DFT results

## GeO₆S₂ (space group P2₁/c, no. 14), electrons
r2SCAN+SOC results
thermoelectric power at 900 K and a carrier density of 1e+18 cm⁻³: -581 uV/K
thermoelectric power at 900 K and a carrier density of 1e+19 cm⁻³: -384 uV/K
thermoelectric power at 900 K and a carrier density of 1e+20 cm⁻³: -195 uV/K
thermoelectric power at 900 K and a carrier density of 1e+21 cm⁻³: -60 uV/K

## Ag₂HgO₄Si (space group Fmm2, no. 42), electrons
HSE06+SOC results
thermoelectric power at 900 K and a carrier density of 1e+18 cm⁻³: -501 uV/K
thermoelectric power at 900 K and a carrier density of 1e+19 cm⁻³: -312 uV/K
thermoelectric power at 900 K and a carrier density of 1e+20 cm⁻³: -136 uV/K

## Tm2O2(CN2) (space group P-3m1), electrons
HSE06 results
thermoelectric power at 900 K and a carrier density of 1e+18 cm⁻³: -598 uV/K
thermoelectric power at 900 K and a carrier density of 1e+19 cm⁻³: -401 uV/K
thermoelectric power at 900 K and a carrier density of 1e+20 cm⁻³: -212 uV/K
thermoelectric power at 900 K and a carrier density of 1e+21 cm⁻³: -75 uV/K

## BiTeI (space group P3m1), electrons
r2SCAN+SOC results
remark: The undoped crystal's own electrons and holes change the coefficient by 10 μV/K or more up to 10¹⁸ per cm³ at 600 K and up to 10¹⁹ at 900 K, and the second set's often at heavier doping and lower temperature too. Those values hang on the gap, and on giving electrons and holes the same relaxation time. r2SCAN usually makes a gap too narrow. HSE06 gives these bands a gap of 0.44 eV
thermoelectric power at 900 K and a carrier density of 1e+18 cm⁻³: -88 uV/K
thermoelectric power at 900 K and a carrier density of 1e+19 cm⁻³: -208 uV/K
thermoelectric power at 900 K and a carrier density of 1e+20 cm⁻³: -148 uV/K